DFT results

## VWIrCu in Pmmm
r²SCAN results
cell volume V: 54.40 Å³
number of atoms in the cell: 4

## Au3AsS3 in R3c
r2SCAN+rVV10 results
conventional cell volume (hexagonal axes): 897.1 Å³
number of atoms in the cell: 42

## Hf2PdAu in Fm-3m
GGA-PBEsol results
cell volume V: 293.9 Å³
number of formula units Z: 4

## Li2TlAsS4 in I-42m
r²SCAN results
unit-cell volume: 362.8 Å³
number of formula units Z: 2

## Sr2MgZnBi4 in I-4m2
SevenNet-0 (machine-learned potential) results
unit cell volume: 506.6 Å³
number of formula units Z: 2

## kesterite Cu2ZnGeSe4
HSE results
unit cell volume: 354.2 Å³
number of atoms in the cell: 16

## HfSn3O8 in P2
PET-OMat-S (machine-learned potential) results
conventional cell volume: 148.7 Å³
number of formula units Z: 1

## TiRuO3 in R-3
HSE results
cell volume V (hexagonal axes): 309.6 Å³
number of formula units Z: 6

## MgGa2Te4 in I-4
r2SCAN+rVV10 results
volume of the unit cell: 446.7 Å³
number of atoms in the cell: 14

## SnWO5 in Pm
GGA-PBEsol results
conventional cell volume: 95.53 Å³
number of formula units Z: 1

## KNa2Ag3Sb2 in R-3m
r²SCAN results
conventional cell volume (hexagonal axes, 24 atoms): 653.0 Å³

## Sc3AlInN5 in Imm2
GGA-PBEsol results
unit cell volume: 219.2 Å³
number of formula units Z: 2
volume per atom: 10.96 Å³

## Zn5S2SeTe2 in C222
MACE-MPA-0 (machine-learned potential) results
unit-cell volume: 981.3 Å³
number of formula units Z: 4
volume per atom: 24.53 Å³

## Y3Ni6Ga2 in Im-3m
r²SCAN results
cell volume V: 692.6 Å³
number of atoms in the cell: 44
volume per atom: 15.74 Å³

## K2NaGdF6 in Fm-3m
r²SCAN results
unit cell volume (Z = 4): 684.0 Å³

## Ti4NbCo in P4/mmm
HSE results
remark: doubtful
volume of the conventional unit cell: 97.27 Å³
number of formula units Z: 1

## KOs2O6 in Fd-3m
r2SCAN+D4 results
cell volume (Z = 8): 1022 Å³

## ZnBeO2 in I-42d
r2SCAN+rVV10 results
unit cell volume (Z = 4): 142.4 Å³
volume per atom: 8.900 Å³

## Co3Al in I4/mmm
HSEsol results
remark: doubtful
cell volume: 91.52 Å³
number of atoms in the cell: 8

## GeCl4 in C2/c
HSE06+D3 results
volume of the conventional unit cell: 647.5 Å³
number of formula units Z: 4

## InGaPAs in R3m
LDA results
volume of the conventional unit cell (hexagonal axes): 285.4 Å³
number of atoms in the cell: 12
volume per atom: 23.78 Å³

## LuScTa2O8 in Cm
GGA-PBEsol results
unit-cell volume: 307.9 Å³
number of atoms in the cell: 24
volume per atom: 12.83 Å³

## P2SSe2 in C2/m
r2SCAN+D3(BJ) results
cell volume V (Z = 4): 440.7 Å³

## IrAgZnGa in F-43m
HSE results
unit cell volume: 236.7 Å³
number of formula units Z: 4